{"compound": "Rb₄LiPu₃O₁₂", "space_group": "I4/m, no. 87", "method": "r2SCAN+U", "E_hull [meV/atom]": 7, "crystallographic density Dx [g/cm3]": 6.66}
{"compound": "PbIn₂NpCl₈", "space_group": "P2/m, no. 10", "method": "r2SCAN+U", "E_hull [meV/atom]": 134, "crystallographic density Dx [g/cm3]": 3.85}